monoclinic ScY7O12 [C2/c, #15], Sc 2p3/2 core electrons
functional: HSE06
VBM-referenced binding energy (BE): 398.00 eV